Sc3AgO [Imma] by DFT-r2SCAN => density 5.08 g/cm³, energy above competing phases -72 meV/atom, cohesive energy 5.03 eV/atom, states at Fermi level 0.26 per eV per atom
LiRhZrO4 [Imma] by r²SCAN with spin–orbit coupling => r2SCAN gap with the coupling 1.56 eV
Fe2NiAu [P4/mmm] by DFT-r2SCAN => states at the Fermi level 0.43 per eV per atom
barium metasilicate (BaSiO3) [R-3m], As-on-Si substitution (As_Si), site 3b at 0 0 0.5, in the growth that favours it most by r²SCAN with HSE06 band edges (remark: further charges may be stable) => formation energy with Fermi level in mid gap 0.99 eV